Computed values

r2SCAN+rVV10 gives MgSbO(BO$_3$) (space group Pnma, orthorhombic) a net moment per formula unit of 0.00 μB.

r2SCAN meta-GGA gives SrZnTe$_2$ (space group Pmn2$_1$, orthorhombic) a net moment per formula unit of 0.00 μB.

DFT (PBE) predicts that D03 Fe$_3$Co has a net moment per formula unit of 9.31 μB.

r2SCAN meta-GGA predicts that HfNiAl (space group Imma, orthorhombic) has a net moment per formula unit of 0.00 μB.

HSE06+D3 gives Te$_2$O$_3$F$_2$ (space group P$\bar{1}$, triclinic) a net moment per formula unit of 0.00 μB.

r2SCAN meta-GGA gives Cu2MnSiSe4 (space group I-42m) a net moment per formula unit of 0.00 μB.

r2SCAN meta-GGA predicts that BaSrCeZrO$_6$ (space group P2$_1$, monoclinic) has a net moment per formula unit of 0.00 μB.

HSE06 hybrid DFT predicts that Sc$_3$Ti$_3$W$_2$Zn$_4$ (space group I4/mmm, tetragonal) (remark: another spin order may be lower) has a net moment per formula unit of 1.03 μB.

r2SCAN+rVV10 predicts that K4ScPu3S8 (space group R-3m) has a net moment per formula unit of 15.00 μB.

PBE0 predicts that Na3RhH4 (space group I4/mmm) has a net moment per formula unit of 0.00 μB.

r2SCAN meta-GGA predicts that Co3Ru (space group P-6m2) has a net moment per formula unit of 0.00 μB.

r2SCAN+U predicts that NiCoFeO$_4$ (space group Imma, orthorhombic) has a net moment per formula unit of 3.00 μB.